DFT results

VZr₂Hf₂Se₁₀ (No. 12) was studied in r2SCAN+D3(BJ) (remark: another spin order may be lower), where its net magnetic moment equals 1.22 μB/formula unit.
HfTe₃ (No. 11) was studied in rev-vdW-DF2, where its net magnetic moment per f.u. equals 0.00 μB.